Compound; Space group; Case; Functional; Result
CdMn2Br6; P-31m, trigonal; 2D sheet, 1 layer; rVV10; cleaving energy 0.26 J/m²
Ba3Pt4In7; C2/m; -; DFT-r2SCAN; DOS at EF 0.41 per eV per atom
Cs2SrU2O7; I4/mmm, tetragonal; -; DFT-HSE06; calculated energy gap 3.75 eV
LaPd2Cu; R-3m; -; DFT-r2SCAN; "L* (CIELAB colour) 77; redness (a*) 1; b* 6; chroma C* 6"